Calculated properties

According to r2SCAN+rVV10, AgAu2F8 (P-1) has an incompressibility of 37 GPa.